Computed values

Task: estimate the N12 result for orthorhombic V₃MoC₄ (space group Imma, no. 74) (remark: doubtful: it includes the strain energy of another functional's geometry).
Answer: energy relative to the ordered P4/mmm structure -7.426 meV atom⁻¹